- Sc6Ir2B (P-62m, no. 189): r2SCAN conventional cell volume (Z = 1) 167.3 Å³
- TlInCd2F4Cl2 (I4mm, no. 107): r²SCAN+SOC conventional cell volume 422.2 Å³, number of atoms in the cell 20
- GaAl2BP4 (Amm2): GFN1-xTB (tight binding) conventional cell volume (Z = 2) 309.1 Å³
- Hf2ON2 (Pbcn, no. 60): r²SCAN+rVV10 conventional cell volume 239.0 Å³, number of atoms in the cell 20, volume per atom 11.95 Å³